Simulation summary

When AlGa2N4Sb [P-42m] is calculated with DFT (PBE), the unit cell volume is 106.8 Å³ and the number of formula units Z is 1.

When Rb2CeO3 [C2/m] is calculated with r²SCAN+rVV10, the cell volume V is 452.4 Å³ and the number of atoms in the cell is 24.

When epsilon-FeSi is calculated with SevenNet-l3i5 (machine-learned potential), the unit cell volume is 88.10 Å³ and the number of formula units Z is 4.

We ran r²SCAN+U on AgCuF3 [C2/c] and found that its unit cell volume (Z = 4) is 248.0 Å³ and its volume per atom is 12.40 Å³.

We ran DFT (r2SCAN) on BaBiCa [P63/mmc] and found that its unit cell volume (Z = 2) is 216.8 Å³ and its volume per atom is 36.13 Å³.

We ran hybrid DFT (HSE06) on BiF6Rb [R-3] and found that its unit cell volume (hexagonal axes, 24 atoms) is 441.1 Å³.

When hcp Ru is calculated with optB86b-vdW, the cell volume V is 26.97 Å³ and the number of atoms in the cell is 2.

We ran SevenNet-l3i5+D3(BJ) (machine-learned potential) on LaO6Sr2Ta [R-3] and found that its unit cell volume (hexagonal axes, 30 atoms) is 458.0 Å³.

When LiNbO3-type MgO3Ti is calculated with hybrid DFT (HSE06), the volume of the conventional unit cell (hexagonal axes) is 303.9 Å³ and the number of atoms in the cell is 30.

We ran HSEsol on CoPd [Pnma] and found that its unit cell volume is 107.9 Å³ and its number of formula units Z is 4.

We ran PET-MAD-S 1.6 (machine-learned potential) on Ga4PBi3 [R3m] and found that its cell volume V (hexagonal axes) is 697.0 Å³ and its number of formula units Z is 3.

When RbHgF5 [C2/m] is calculated with DFT (r2SCAN), the unit-cell volume (Z = 4) is 508.8 Å³ and the volume per atom is 18.17 Å³.

When Ba2SrRu3O9 [R-3m] is calculated with SevenNet-l3i5 (machine-learned potential), the cell volume (hexagonal axes, Z = 3) is 630.9 Å³.

When CuGaSTe [Cc] is calculated with DFT (r2SCAN), the unit-cell volume is 361.8 Å³ and the number of atoms in the cell is 16.

When BeMg3Hg3Se7 [R3m] is calculated with SevenNet-0 (machine-learned potential), the cell volume V (hexagonal axes, 42 atoms) is 1142 Å³ and the volume per atom is 27.20 Å³.

When skutterudite As3Co is calculated with AM05, the cell volume V (Z = 8) is 539.2 Å³.

When SnTe3Zn2 [P3m1] is calculated with rev-vdW-DF2, the volume of the unit cell is 201.2 Å³ and the number of formula units Z is 1.

When Li3PSe4 [I-42m] is calculated with PBE0, the cell volume (Z = 2) is 366.5 Å³.

We ran r²SCAN+U on NiPdF4 [I41/a] and found that its unit cell volume (Z = 8) is 601.0 Å³.

When MgZn2O3 [Cc] is calculated with DFT (PBE), the volume of the unit cell is 295.4 Å³, the number of formula units Z is 4 and the volume per atom is 12.31 Å³.

When N5Nb4Ti [Amm2] is calculated with DFT (PBEsol), the conventional cell volume is 208.4 Å³ and the number of formula units Z is 2.

When Ag3CuSTe [I41md] is calculated with HSE06+D3, the unit-cell volume is 973.4 Å³ and the number of formula units Z is 8.

When AsP3Rh7 [R3m] is calculated with DFT (r2SCAN), the conventional cell volume (hexagonal axes, 33 atoms) is 501.6 Å³.

When Cl3FeK [Pnma] is calculated with DFT (PBEsol), the conventional cell volume (20 atoms) is 445.9 Å³.

When Ac2Rb3S6U [C2/m] is calculated with r²SCAN+rVV10, the cell volume V (24 atoms) is 751.7 Å³ and the volume per atom is 31.32 Å³.

When LiZnSbO4 [I-4] is calculated with DFT (PBEsol), the unit cell volume is 194.8 Å³ and the number of formula units Z is 2.

When CuSb2Si [P4/mmm] is calculated with PW91+SOC, the unit-cell volume is 82.60 Å³ and the number of atoms in the cell is 4.

When AsF6Rb [R-3] is calculated with r²SCAN+D4, the volume of the unit cell (hexagonal axes, 24 atoms) is 353.2 Å³.

We ran DFT (PBEsol) on BeCd2HgS4 [R3m] and found that its cell volume (hexagonal axes, Z = 3) is 530.4 Å³.

We ran DFT (r2SCAN) on Ge2P2Pt [P21/c] and found that its volume of the conventional unit cell is 177.1 Å³ and its number of atoms in the cell is 10.

We ran OFR2 on Pd6Si [P4/mmm] and found that its unit cell volume is 103.9 Å³ and its number of formula units Z is 1.

When In2MgRh3 [P4/mmm] is calculated with DFT (r2SCAN), the unit-cell volume is 95.34 Å³ and the number of atoms in the cell is 6.